triclinic C₂₈H₃₀MnN₆O₈S₂ [P1̄] by r2SCAN+rVV10 -> on-site magnetic moment m_Mn 4.18 Bohr magnetons
orthorhombic cesium zinc neptunium sulfide CsZnNpS₃ [Cmcm] by r2SCAN+rVV10 -> on-site magnetic moment m_Np 3.65 Bohr magnetons